hcp Tm in P63/mmc
functional: optB86b-vdW
cell volume V (2 atoms): 58.40 Å³

cadmium zinc tin oxide (CdZnSnO4) in Imma
functional: GGA-PBEsol
unit-cell volume (28 atoms): 355.0 Å³